Sn2ZnTe3 (P-3m1) was studied in DFT-PBE, where its conventional cell volume equals 178.4 Å³, its number of formula units Z equals 1 and its volume per atom equals 29.73 Å³. Within DFT-r2SCAN, BaSrLaTaO6 (Cm) is found to have a conventional cell volume (Z = 2) of 313.9 Å³. K2TiS3 (Cmcm) was studied in HSEsol, where its conventional cell volume equals 619.0 Å³ and its number of formula units Z equals 4. BaPtTe (Cmcm) was studied in DFT-HSE06, where its conventional cell volume equals 347.1 Å³ and its number of atoms in the cell equals 12. HfZrSi2 (P2_1/c) was studied in PET-OMAD-S (machine-learned potential), where its conventional cell volume (16 atoms) equals 272.0 Å³. Within DFT-r2SCAN, YRu2AsP (I4mm) is found to have a conventional cell volume (Z = 2) of 165.3 Å³. Within DFT-HSE06, W3TiV2C6 (P3m1) is found to have a conventional cell volume (12 atoms) of 116.2 Å³ and a volume per atom of 9.681 Å³. Within DFT-r2SCAN, Hf2WB6 (R-3m) is found to have a conventional cell volume (hexagonal axes) of 254.6 Å³ and a number of atoms in the cell of 27. SrAlGeH (P3m1) was studied in PET-OMAD-S (machine-learned potential), where its conventional cell volume (Z = 1) equals 74.93 Å³. Within HISS, NbAuGa (P6_3/mmc) is found to have a conventional cell volume of 98.80 Å³ and a number of formula units Z of 2. YZn11Al (C2/m) was studied in DFT-r2SCAN, where its conventional cell volume equals 397.3 Å³ and its number of formula units Z equals 2. Within DFT-PBEsol, CoPd2Pt (R3m) is found to have a conventional cell volume (hexagonal axes) of 165.8 Å³ and a number of formula units Z of 3. LuIrF6 (R-3) was studied in DFT-HSE06, where its conventional cell volume (hexagonal axes) equals 395.6 Å³ and its number of formula units Z equals 3. Within PET-OMAD-S (machine-learned potential), WRu8 (I4/mmm) is found to have a conventional cell volume (18 atoms) of 245.2 Å³. Within DFT-r2SCAN, CaNi2Ge2 (I4/mmm) is found to have a conventional cell volume (10 atoms) of 163.6 Å³ and a volume per atom of 16.36 Å³. Within rVV10, TiSn2TaS8 (P2/m) is found to have a conventional cell volume of 267.7 Å³ and a number of atoms in the cell of 12.